Simulation summary

tetragonal aluminum antimonide (P42/mnm, #136), mobile electrons | HSE06 + SOC | S at carrier concentration 1e+18 cm⁻³ and T = 300 K -370 μV K⁻¹ | S at carrier concentration 1e+19 cm⁻³ and T = 300 K -183 μV K⁻¹ | S at carrier concentration 1e+20 cm⁻³ and T = 300 K -68 μV K⁻¹ | S at carrier concentration 1e+21 cm⁻³ and T = 300 K -40 μV K⁻¹
Ti3GeO8 (C222), electrons | r2SCAN + SOC | S at carrier concentration 1e+18 cm⁻³ and T = 300 K -577 μV K⁻¹ | S at carrier concentration 1e+19 cm⁻³ and T = 300 K -380 μV K⁻¹ | S at carrier concentration 1e+20 cm⁻³ and T = 300 K -193 μV K⁻¹ | S at carrier concentration 1e+21 cm⁻³ and T = 300 K -46 μV K⁻¹